Calculated properties

* ordered MgCl1.5Br0.5 (P3m1): GW (G0W0@PBE) calculated electronic band gap 7.19 eV